First-principles data

intermetallic HfVGa (I4/mmm, tetragonal) was studied in r²SCAN, where its electrons per atom (filled shells, Ga 4p) equals 2.6 and its band centre from the Fermi level (filled shells, Ga 4p) equals -2.40 eV.

Tl2Ca4O6(CO3) (Imm2, orthorhombic) was studied in r²SCAN, where its energy above hull equals 6 meV/atom, its cohesive energy equals 5.07 eV/atom, its density equals 5.73 g/cm³ and its formation energy with spin-orbit coupling equals -2.209 eV/atom.

the calcium scandium neptunium oxide CaScNpO6 (P-31c, trigonal) was studied in r2SCAN shifted to the HSE06 gap + spin-orbit coupling, where its refractive index at 589 nm (across c) equals 2.21 and its refractive index at 589 nm (along c) equals 2.01.

Within r2SCAN shifted to the HSE06 gap, the rubidium potassium thallium oxide RbKTl2O2 (Cm, monoclinic) is found to have a refractive index at long wavelengths of 2.16, an electronic permittivity of 4.67, a refractive index at 589 nm of 2.34, a birefringence at long wavelengths of 0.070, a birefringence at 589 nm of 0.059 and an onset of direct absorption at 1 per μm of 2.58 eV.